First-principles data

Ba$_2$Ga$_2$MgP$_4$ in C2/m was studied in r2SCAN, where its vibrational entropy S$_{vib}$ at T = 50 K equals 37.8 J/(mol K), its vibrational entropy S$_{vib}$ at T = 100 K equals 108.0 J/(mol K), its vibrational entropy S$_{vib}$ at T = 200 K equals 223.2 J/(mol K), its vibrational entropy S$_{vib}$ at T = 298 K equals 304.2 J/(mol K), its vibrational entropy S$_{vib}$ at T = 600 K equals 454.5 J/(mol K) and its vibrational entropy S$_{vib}$ at T = 1000 K equals 567.9 J/(mol K).
Within r2SCAN+U, manganotapiolite (MnO$_6$Ta$_2$) is found to have a vibrational entropy S$_{vib}$ at T = 50 K of 13.5 J/(mol K), a vibrational entropy S$_{vib}$ at T = 100 K of 46.8 J/(mol K), a vibrational entropy S$_{vib}$ at T = 200 K of 118.8 J/(mol K), a vibrational entropy S$_{vib}$ at T = 298 K of 180.9 J/(mol K), a vibrational entropy S$_{vib}$ at T = 600 K of 315.0 J/(mol K) and a vibrational entropy S$_{vib}$ at T = 1000 K of 424.8 J/(mol K).
Within r2SCAN, cubic Laves phase CaPd$_2$ is found to have a vibrational entropy S$_{vib}$ at T = 50 K of 13.8 J/(mol K), a vibrational entropy S$_{vib}$ at T = 100 K of 42.3 J/(mol K), a vibrational entropy S$_{vib}$ at T = 200 K of 85.5 J/(mol K), a vibrational entropy S$_{vib}$ at T = 298 K of 113.4 J/(mol K), a vibrational entropy S$_{vib}$ at T = 600 K of 164.7 J/(mol K) and a vibrational entropy S$_{vib}$ at T = 1000 K of 202.5 J/(mol K).
Within r2SCAN, B2 YZn in Pm-3m is found to have a vibrational entropy S$_{vib}$ at T = 50 K of 11.6 J/(mol K), a vibrational entropy S$_{vib}$ at T = 100 K of 34.0 J/(mol K), a vibrational entropy S$_{vib}$ at T = 200 K of 64.4 J/(mol K), a vibrational entropy S$_{vib}$ at T = 298 K of 83.6 J/(mol K), a vibrational entropy S$_{vib}$ at T = 600 K of 118.0 J/(mol K) and a vibrational entropy S$_{vib}$ at T = 1000 K of 143.4 J/(mol K).
Ba$_2$CaCr$_2$O$_6$ in I4/mmm was studied in r2SCAN+U, where its vibrational entropy S$_{vib}$ at T = 50 K equals 14 J/(mol K), its vibrational entropy S$_{vib}$ at T = 100 K equals 59 J/(mol K), its vibrational entropy S$_{vib}$ at T = 200 K equals 161 J/(mol K), its vibrational entropy S$_{vib}$ at T = 298 K equals 244 J/(mol K), its vibrational entropy S$_{vib}$ at T = 600 K equals 417 J/(mol K) and its vibrational entropy S$_{vib}$ at T = 1000 K equals 552 J/(mol K).
Within r2SCAN, Cu2MnInS4 in I-42m is found to have a vibrational entropy S$_{vib}$ at T = 50 K of 31.2 J/(mol K), a vibrational entropy S$_{vib}$ at T = 100 K of 88.0 J/(mol K), a vibrational entropy S$_{vib}$ at T = 200 K of 184.8 J/(mol K), a vibrational entropy S$_{vib}$ at T = 298 K of 254.4 J/(mol K), a vibrational entropy S$_{vib}$ at T = 600 K of 387.2 J/(mol K) and a vibrational entropy S$_{vib}$ at T = 1000 K of 487.2 J/(mol K).
AlInSb$_2$ in I-42d was studied in r2SCAN+rVV10, where its vibrational entropy S$_{vib}$ at T = 50 K equals 25.6 J/(mol K), its vibrational entropy S$_{vib}$ at T = 100 K equals 61.6 J/(mol K), its vibrational entropy S$_{vib}$ at T = 200 K equals 115.2 J/(mol K), its vibrational entropy S$_{vib}$ at T = 298 K equals 151.6 J/(mol K), its vibrational entropy S$_{vib}$ at T = 600 K equals 218.8 J/(mol K) and its vibrational entropy S$_{vib}$ at T = 1000 K equals 269.2 J/(mol K).
Within r2SCAN+rVV10, C10H16N2O8 in P-1 is found to have a vibrational entropy S$_{vib}$ at T = 50 K of 43 J/(mol K), a vibrational entropy S$_{vib}$ at T = 100 K of 126 J/(mol K), a vibrational entropy S$_{vib}$ at T = 200 K of 270 J/(mol K), a vibrational entropy S$_{vib}$ at T = 298 K of 385 J/(mol K), a vibrational entropy S$_{vib}$ at T = 600 K of 688 J/(mol K) and a vibrational entropy S$_{vib}$ at T = 1000 K of 1004 J/(mol K).